At the r2SCAN level, Pr5Zr3Ni16As12 [P-62m] shows a unit-cell volume of 567.7 Å³ and a number of atoms in the cell of 36. According to r2SCAN+D3(BJ)-ATM, NaGaSe$_2$ [#122] has a unit-cell volume (16 atoms) of 413.5 Å³. At the SevenNet-0+D3(BJ) (machine-learned potential) level, Mo2SSeTe2 [P3m1] shows a unit-cell volume of 128.9 Å³ and a number of formula units Z of 1. According to PET-MAD-S 1.6+D3(BJ) (machine-learned potential), In2Al4P3Sb3 [P-4m2] has a unit-cell volume of 311.8 Å³ and a number of formula units Z of 1. At the r2SCAN+rVV10 level, RbSbOSe [#9] shows a unit-cell volume of 454.1 Å³ and a number of formula units Z of 4. According to rVV10, Al$_2$SnSi$_3$O$_{11}$ [#1] has a unit-cell volume of 232.0 Å³ and a number of formula units Z of 1. According to PW91, K$_4$SnTe$_4$ [#215] has a unit-cell volume of 385.4 Å³ and a number of formula units Z of 1. According to PET-MAD-S 1.6 (machine-learned potential), Mg4S3Te [P3m1] has a unit-cell volume of 200.8 Å³ and a number of atoms in the cell of 8. At the r2SCAN level, Al4SbAs3 [P3m1] shows a unit-cell volume (8 atoms) of 195.6 Å³. According to PET-MAD-S 1.6 (machine-learned potential), HgInO$_2$ [#194] has a unit-cell volume (Z = 2) of 125.9 Å³. At the HSE06 level, Pd$_3$Si [#221] shows a unit-cell volume of 56.41 Å³ and a number of atoms in the cell of 4. At the PBEsol level, Ti$_6$Co$_5$Cu [#71] shows a unit-cell volume of 310.0 Å³ and a number of atoms in the cell of 24.